Simulation summary

revTPSS run on ZrSnSe4 [P-1] finished: density of states within about 0.4 eV of the Fermi level = 0.274 states/eV per atom
r2SCAN run on Sr3PtPd8 [C2/m], neutral Sr interstitial, 36-atom cell finished: density of states within about 0.4 eV of the Fermi level = 0.542 states/eV per atom
r2SCAN+rVV10 run on IrSrBaSi [R3m] finished: shear modulus = 8.4 GPa, Young's modulus = 23.0 GPa, Poisson ratio = 0.37, density = 5.64 g/cm³, hydrostatic bulk modulus = 28.2 GPa, universal anisotropy index = 9.5
PBEsol run on MnB (manganese monoboride) [Cmcm], under biaxial strain of +1.6% in the (010) plane finished: calculated band gap = 0.0 eV; vs experimental value: unstrained MnB (Pnma): band gap 0 eV (a metal, no gap)
r2SCAN run on Ir4La8Ba [C2/m] finished: electrons per atom (filled shells, Ir 5d) = 8.0, band centre from the Fermi level (filled shells, Ir 5d) = -2.88 eV
r2SCAN+rVV10 run on Ga2Se3 (010) (Cc) deposited on SrTiO3 (110) (Pm-3m) finished: work of separation = 1.02 J/m², shortest distance across = 1.88 Å, interface dipole = 1.04 eV
r2SCAN run on Na5CsH4F2 [Cmmm] finished: electron effective mass = 1.80 electron masses
r2SCAN run on Fe2TaTi3 [P4/mmm] finished: log moment slope with log volume = 11.2, hydrostatic bulk modulus = 122 GPa
PBEsol run on HgK2Cl4 [C2/m] finished: formation energy = -1.4 eV per atom
r2SCAN run on Ni2GdGeSi [I4mm] finished: plasma frequency = 4.49 eV, rms Fermi velocity = 4.24 ×10⁵ m/s, resistivity times mean free path = 11.6 ×10⁻¹⁶ Ω m², lowest plasma frequency = 4.28 eV, highest plasma frequency = 4.87 eV, resistivity times mean free path along best axis = 10.9 ×10⁻¹⁶ Ω m²
PBEsol run on Ni6SbAs [Cmmm] finished: bulk modulus = 198 GPa
r2SCAN run on GdLiOS [P4/nmm] finished: calculated least direct gap = 3.53 eV